Computed values

| Formula | Space group | Functional | Result |
|---|---|---|---|
| K3TbSi2O7 | P63/mcm | DFT-r2SCAN | hole eff. mass (ab plane) 1.6 m0; hole effective mass along [001] 11 m0 |
| La2HgOsO8 | C2/m | DFT-r2SCAN | effective mass of holes in the b direction 2.5 m0; hole mass along an axis tilted 10° from [10−1] 2.8 m0; hole mass along an axis tilted 20° from [101] 9.1 m0 |
| Cu(BF4)F | P4/n, #85 | DFT-r2SCAN | hole eff. mass (ab plane) 4.8 m0 |
| Cs4KLiGa2F12 | R-3m, #166 | DFT-r2SCAN | hole eff. mass (ab plane) 44 m0 |